First-principles data

| Formula | Symmetry | Method | Electronic density of states near the Fermi level (within about 0.2 eV) [states/eV per atom] |
|---|---|---|---|
| NbW2Mo3 | Cmmm | HSE06 | 0.370 |